{"compound": "Ba31CaTi7SiN32", "space_group": "P1, #1", "method": "r2SCANh", "crystallographic density Dx [g cm⁻³]": 5.66, "formation energy ΔEcp relative to the most competing phases [meV/atom]": 63}
{"compound": "PdGeF6", "space_group": "P-31c", "system": "at 600 K", "method": "r2SCAN meta-GGA", "3rd-order/2nd-order force ratio in percent for thermal displacements with classical statistics": 24, "percent 4-phonon contribution to τ⁻¹ of heat-carrying phonons": 23, "percentage of lattice thermal conductivity from wave-like tunnelling": 15}
{"compound": "Ba2SrSbN", "space_group": "P4/mmm", "method": "r2SCAN+rVV10", "modulus of rigidity (G) [GPa]": 32.9, "Young's modulus E [GPa]": 79.5, "Poisson ratio (ν)": 0.21, "crystallographic density Dx [g cm⁻³]": 5.30, "hydrostatic bulk modulus [GPa]": 45.2, "A^U": 0.18}
{"compound": "HfN", "space_group": "P63/mmc", "system": "no spin", "method": "r2SCAN meta-GGA", "crystallographic density Dx [g cm⁻³]": 13.77, "cohesive energy (E_coh) [eV/atom]": 7.56, "DOS(EF) [per eV per atom]": 0.10, "experiment": "HfN (cubic, Fm-3m): density = 13.94 g/cm³ (theoretical (X-ray) density), cohesive energy = 7.57 eV per atom (atomization energy from thermochemical data at 298 K)"}
{"compound": "Fr2CuCl5", "space_group": "P4/mmm, #123", "system": "+0.75% (001) biaxial strain", "method": "GGA-PBEsol", "volume [A^3/atom]": 32.8}
{"compound": "ordered Cs0.5Na0.5TlBr4", "space_group": "I-4, #82", "method": "r2SCAN+rVV10", "electron effective mass m* [m_e]": 0.53}
{"compound": "TmRhSn", "space_group": "P-62m, #189", "method": "r2SCAN meta-GGA", "thulium 5d density of states at the Fermi energy per eV per thulium atom": 0.47, "rhodium 4d density of states at the Fermi energy per eV per rhodium atom": 0.48, "tin 5s density of states at the Fermi energy per eV per tin atom": 0.015, "tin 5p density of states at the Fermi energy per eV per tin atom": 0.51}
{"compound": "Cu10In7", "space_group": "C2/m", "method": "r2SCAN meta-GGA", "average Bader volume per Cu atom [Å3]": 13.8, "average Bader volume per In atom [Å3]": 19.4}
{"compound": "Rb2CoTe3O12", "space_group": "C2/m, #12", "method": "r2SCAN+U", "energy required to liberate one O2 molecule [eV per molecule]": 1.13, "mass loss as O2 in the first decomposition step [%]": 2.7}
{"compound": "Sr2MgAg7", "space_group": "P-4m2, #115", "method": "r2SCAN meta-GGA", "stiffness matrix element C11 [GPa]": 57.2, "stiffness matrix element C12 [GPa]": 45.8, "stiffness matrix element C13 [GPa]": 52.7, "stiffness matrix element C33 [GPa]": 81.3, "stiffness matrix element C44 [GPa]": 18.0, "stiffness matrix element C66 [GPa]": 16.9}
{"compound": "Ba2BiAlTe3Se2", "space_group": "Pnma, #62", "method": "r2SCAN meta-GGA", "E_f [eV/atom]": -1.34}
{"compound": "a-SiAlOxNy (Si:Al = 62:38, O:N = 57:43)", "method": "r2SCAN+rVV10", "remark": "a learned potential made the glass; this method failed its lab check; its conductivities tend to be low", "κAF(600 K) [W m⁻¹ K⁻¹]": 1.59}